Calculated properties

r2SCAN meta-GGA predicts that recoil-free γ-ray resonance absorption by iridium-193 in tetragonal La2Ni3IrAs4 (space group P-4m2, no. 115) has an Ir isomer shift relative to Ir metal of -0.80 mm/s.

r2SCAN+rVV10 gives orthorhombic Ba2HgBi2 (space group Cmc2_1, no. 36) a ratio of absorption cross-section to particle volume for a small sphere suspended in water at wavelengths of 400 to 700 nm of 13 μm²/μm³ and a ratio of absorption cross-section to particle volume for a small sphere suspended in water at wavelengths of 700 to 1350 nm of 2.4 μm²/μm³.

r2SCAN+rVV10 gives TaMnO2F4 (space group P4/mmm) (1 + 1 superlattice) a near-Fermi-level density of states (DOS, window half-width ≈ 0.4 eV) of 0.116 states/eV per atom, a spin polarization around the Fermi energy of 52.44 % and a maximum local spin moment of 3.656 Bohr magnetons.

In experiments on KMnF3 (Pm-3m), a = 4.182 Å (cubic perovskite, X-ray diffraction). r2SCAN+D4 predicts that cubic KMnF3 has a unit-cell edge length a of 4.179 Å.

r2SCAN with spin–orbit coupling predicts that positive charge carriers (holes) in tetragonal Sr2Ca2Bi2S (space group I4/mmm, no. 139) (remark: The undoped crystal's own electrons and holes change the coefficient by 10 μV/K or more up to 10¹⁸ per cm³ at 900 K, and the second set's often at heavier doping and lower temperature too. Those values hang on the gap, and on giving electrons and holes the same relaxation time. r2SCAN usually makes a gap too narrow) has a highest power factor normalised by the relaxation time at 300 K with a Seebeck coefficient of magnitude no less than 100 microvolts per K of 3.1 ×10¹⁰ W/(m K² s).

EAM (force field) predicts that hexagonal Ti5Ta (space group P-62m, no. 189) has a volume per atom of 17.8 Å³/atom.

r2SCAN+rVV10 predicts that Rb2TiSeS2 (space group Cmcm) has an energy above the hull (EAH) of 0.0 meV per atom, a cohesive energy of the solid of 4.16 eV per atom and a calculated density of 3.48 g cm⁻³.

r2SCAN+rVV10 predicts that tetragonal AgZn2AlTe4 (space group I-42m, no. 121) has an Ag RMS displacement per axis at 0 K of 0.051 Å, a Zn RMS displacement per axis at 0 K of 0.051 Å, an Al RMS displacement per axis at 0 K of 0.054 Å and a Te RMS displacement per axis at 0 K of 0.040 Å.

r2SCAN+rVV10 gives tetragonal LiTi3Cu2 (space group P4/nmm, no. 129) a bulk modulus B of 64 GPa.

DFT (PBEsol) gives In4Sn2TeS (space group I-4) a lowest ω_opt(Γ) (< 0 if imaginary) of 33.95 cm-1.

r2SCAN meta-GGA gives orthorhombic ScNiB3 (space group Cmcm, no. 63) a R(450 nm) of 46 %, a R(550 nm) of 53 %, a R(633 nm) of 53 % and a R(650 nm) of 54 %.

r2SCAN meta-GGA predicts that the cubic Fe9Co7 (100) surface (space group Pm-3m, no. 221) (outermost layer 4 Fe, subsurface FeCo3) has a workfunction of 3.74 eV.

DD-RSH-CAM gives N_{Se} in tetragonal AgZn2AlSe4 (space group I-42m, no. 121) (remark: further charges may be stable) a transition level (+1/−1) above E_v of 0.47 eV and a transition level (+1/−1) below E_c of 2.36 eV.

r2SCAN meta-GGA gives tetragonal Nb4Ir5Sb5 (space group I-4, no. 82) a bulk modulus B of 167 GPa.

r2SCAN+rVV10 predicts that Pt2Ge3Se5 (space group R-3m) (at 12 GPa) (remark: doubtful) has a near-Fermi-level density of states (DOS, window half-width ≈ 0.2 eV) of 0.367 states/eV per atom.

r2SCAN meta-GGA predicts that tetragonal HfNiPt6 (space group P4/mmm, no. 123) has a magnetic moment of 0.00 μB per atom.

r2SCAN meta-GGA gives Ba2Cu6P5 (space group I4/mmm) an interband imaginary permittivity ε″ at 3 eV of 4.9 and an interband imaginary permittivity ε″ at 5 eV of 10.

r2SCAN+rVV10 gives TiW (100) (Fd-3m) [bcc (100)] on boron arsenide (110) (F-43m) a minimum atom–atom distance between film and substrate of 2.11 Å and a potential step due to the interface dipole of -1.18 eV.

r2SCAN meta-GGA gives CuCo4GaSe8 (space group F-43m) a bulk modulus B of 97 GPa.

r2SCAN meta-GGA predicts that orthorhombic Fe3Sn (space group Pmmn, no. 59) has a per-atom electron population of the occupied Fe(3d) states of 6.8, an occupied Fe 3d band center relative to the Fermi level of -2.80 eV, a per-atom electron population of the occupied Sn(5s) states of 1.5, an occupied Sn 5s band center relative to the Fermi level of -8.55 eV, a per-atom electron population of the occupied Sn(5p) states of 3.3 and an occupied Sn 5p band center relative to the Fermi level of -4.06 eV.

r2SCAN meta-GGA gives the monoclinic Ca3Pd7Si4 (001) surface (space group C2/m, no. 12) (outermost layer half a layer of Pd, subsurface Pd and Ca) a Pd surface-atom displacement along the outward normal, referenced to the slab center of -0.27 Å.

r2SCAN+D3(BJ) predicts that Hf5SSe5Te4 (space group P3m1) has a calculated bandgap of 0.00 eV.

DFT (PBEsol) gives orthorhombic SrNiPtZn2 (space group Cmcm, no. 63) a modulus of rigidity (Hill average) of 30.70 GPa, a polycrystalline Young's modulus (Hill) of 83.06 GPa, a Poisson's ratio (Hill) of 0.353, a polycrystalline P-wave velocity of 3.948 km/s, an aggregate shear-wave velocity V_S of 1.883 km/s and a θ_D from the mean sound velocity of 240.1 K.

r2SCAN meta-GGA gives cubic ZrGe3 (space group Pm-3m, no. 221) a magnetic moment of 0.00 μB per atom.

BEEF-vdW predicts that trigonal ScAgCdP2 (space group P3m1, no. 156) has a harmonic mean of the directional hole effective masses of 0.186 m_e.

HSE06 with r2SCAN's spin-orbit shift gives a zirconium nitride iodide/antimony telluride van der Waals heterostructure a calculated band gap E_g of Sb2Te3 of 0.718 eV and a calculated band gap E_g of ZrNI of 1.17 eV.

r2SCAN meta-GGA predicts that a configurationally random alloy of TaVO5 (space group C2/c, no. 15) has a volume per atom of 11.2 Å³/atom.

MACE-MPA-0 (machine-learned potential) predicts that tetragonal LiLa2AuO2Se2 (space group P-4m2, no. 115) ((001) biaxial strain, ε = +0.8%) has a volume per atom of 19.5 Å³/atom.

r2SCAN+rVV10 gives FeSnAs (space group P21) a calculated density of 7.38 g cm⁻³, an energy relative to competing phases of 94 meV per atom, a cohesive energy of the solid of 3.81 eV per atom and a total density of states (TDOS) at E_F of 0.35 per eV per atom.

r2SCAN meta-GGA predicts that tetragonal LaGa5 (space group I4/mmm, no. 139) has an avg. Bader charge (La) of 1.40 e and an avg. Bader charge (Ga) of -0.28 e.

r2SCAN+rVV10 gives monoclinic NaLiPbSe2 (space group C2/m, no. 12) a closest Li–Se contact distance of 2.52 Å, a closest Pb–Se contact distance of 2.84 Å and a closest Na–Se contact distance of 2.86 Å.

r2SCAN+rVV10 predicts that C18H14N4O2 (space group P-1) has an avg. Bader charge (C) of 0.32 e, an avg. Bader charge (H) of 0.15 e, an avg. Bader charge (O) of -1.24 e and an avg. Bader charge (N) of -1.31 e.